{"compound": "LaPd2Al3", "space_group": "P6/mmm", "method": "r2SCAN meta-GGA", "bulk modulus [GPa]": 113}
{"compound": "Y5MgAg4", "space_group": "P4/mmm", "method": "r2SCAN meta-GGA", "bulk modulus [GPa]": 63}
{"compound": "MgCu8In3", "space_group": "R3m", "method": "r2SCAN meta-GGA", "bulk modulus [GPa]": 117}
{"compound": "HfSi2O6", "space_group": "C2/c", "method": "r2SCAN meta-GGA", "bulk modulus [GPa]": 106}
{"compound": "NaBS2", "space_group": "R-3c", "method": "r2SCAN meta-GGA", "bulk modulus [GPa]": 22}
{"compound": "HoInS2", "space_group": "R-3m", "method": "r2SCAN+rVV10", "bulk modulus [GPa]": 50}
{"compound": "HfTaTe4", "space_group": "C2/m", "method": "r2SCAN+rVV10", "bulk modulus [GPa]": 31}
{"compound": "V3Si4Ge2", "space_group": "C2", "method": "PET-MAD-S 1.6 (machine-learned potential)", "bulk modulus [GPa]": 164}
{"compound": "ZnSiSbAs", "space_group": "I2_12_12_1", "method": "PET-MAD-S 1.6 (machine-learned potential)", "bulk modulus [GPa]": 60}
{"compound": "α-copper pyrophosphate", "space_group": "C2/c", "method": "r2SCAN meta-GGA", "bulk modulus [GPa]": 93}
{"compound": "NaY2Hf4C2N5", "space_group": "R-3m", "method": "r2SCAN meta-GGA", "bulk modulus [GPa]": 165}
{"compound": "Cu2CdSnSeS3", "space_group": "Cm", "method": "r2SCAN meta-GGA", "bulk modulus [GPa]": 69}
{"compound": "Y2Ni4ZnGa3", "space_group": "P-4m2", "method": "r2SCAN meta-GGA", "bulk modulus [GPa]": 118}
{"compound": "TaNiRuB2", "space_group": "Imm2", "method": "r2SCAN meta-GGA", "bulk modulus [GPa]": 308}
{"compound": "Y3ScRu8", "space_group": "R3m", "method": "r2SCAN meta-GGA", "bulk modulus [GPa]": 172}
{"compound": "Ca2GeO4", "space_group": "Pnma", "method": "r2SCAN meta-GGA", "bulk modulus [GPa]": 93}
{"compound": "MgReCN", "space_group": "P6_3mc", "method": "r2SCAN+rVV10", "bulk modulus [GPa]": 265}
{"compound": "MnGeS4", "space_group": "C2/m", "method": "rVV10", "bulk modulus [GPa]": 45}
{"compound": "Co2P2O7 (cobalt pyrophosphate)", "space_group": "P2_1/c", "method": "r2SCAN+U", "bulk modulus [GPa]": 120}
{"compound": "Ni3CuZn4", "space_group": "I4/mmm", "method": "r2SCAN meta-GGA", "bulk modulus [GPa]": 160}
{"compound": "lonsdaleite (carbon)", "space_group": "P6_3/mmc", "method": "PET-OMAD-S (machine-learned potential)", "bulk modulus [GPa]": 429, "experimental value": "C (diamond, Fd-3m): bulk modulus = 443 GPa (298 K)"}
{"compound": "Ti3Pd4As4", "space_group": "I-42m", "method": "r2SCAN meta-GGA", "bulk modulus [GPa]": 127}
{"compound": "MgSc2Au", "space_group": "P4/mmm", "method": "HSE06 hybrid DFT", "bulk modulus [GPa]": 81}
{"compound": "SrSnS2", "space_group": "Pmn2_1", "method": "r2SCAN+rVV10", "bulk modulus [GPa]": 48}